DFT results

monoclinic CuHg(SeO3)2 [P2_1/c] was studied in DFT-PBE (remark: it relaxed far from the starting structure), where its unit cell volume equals 712.8 Å³ and its number of atoms in the cell equals 40.

Within DFT-r2SCAN, tetragonal LaAuZnAl2 [I-4m2] is found to have a volume of the conventional unit cell (Z = 2) of 205.7 Å³.

RhCu4Al3 [P3m1] was studied in DFT-r2SCAN, where its cell volume V (Z = 1) equals 105.7 Å³ and its volume per atom equals 13.22 Å³.

Within DFT-HSE06, tetragonal lead molybdate [I4_1/amd] is found to have a cell volume V of 415.0 Å³ and a number of formula units Z of 4.